{"compound": "NiZrO₃", "space_group": "R3̄", "system": "+1.5% biaxial strain in the (10-10) plane, other dimensions held", "method": "DFT (PBEsol)", "largest local spin magnetic moment μ_spin [μ_B]": 1.566, "ΔE vs. the undeformed cell [meV/atom]": 5.520, "mean in-plane normal stress in the tension-positive convention [GPa]": 5.129}
{"compound": "BaCaRuGaO6", "space_group": "F-43m", "method": "MVS", "remark": "not the ground state", "largest local spin magnetic moment μ_spin [μ_B]": 2.045}
{"compound": "BaNi₄InO₇", "space_group": "F4̄3m", "system": "spins parallel", "method": "HSE06 hybrid DFT", "largest local spin magnetic moment μ_spin [μ_B]": 1.768}
{"compound": "(010) Sm₂OS₂ surface", "space_group": "P2₁/c", "system": "3.5 Å film", "method": "DFT (PBEsol)", "largest local spin magnetic moment μ_spin [μ_B]": 5.018}
{"compound": "Sr₂Mn₂OTe₂F₂", "space_group": "I4/mmm", "method": "r2SCAN+rVV10", "largest local spin magnetic moment μ_spin [μ_B]": 4.130}